r2SCAN meta-GGA gives BaMg2RhIn (P4/mmm) an imaginary part of the interband dielectric function at 3 eV of 14 and an imaginary part of the interband dielectric function at 5 eV of 4.4.
PBEsol+DMFT gives HfZr4VN6 (P3m1) (remark: not the ground state) a long-time d-shell moment in the paramagnet (maximum over sites) of 1.941 Bohr magnetons and a largest equal-time local magnetic moment of any d shell of 2.432 Bohr magnetons.
BEEF-vdW gives VCr6 (C2/m) an average DOS within approximately ±0.4 eV of the Fermi level of 0.686 states/eV per atom.
r2SCAN meta-GGA predicts that La6RhPt5 (C2/m) has a mean net atomic charge of La from Bader analysis of 1.52 e, a mean net atomic charge of Rh from Bader analysis of -1.54 e and a mean net atomic charge of Pt from Bader analysis of -1.52 e.